DFT results

Formula & Symmetry & System & Functional & Adsorption energy of H by BEEF-vdW [eV] \\
\hline
ZrIr(010) slab & Cmcm, No. 63 & slab: large & BEEF-vdW, on RPBE's structures & -0.64 \\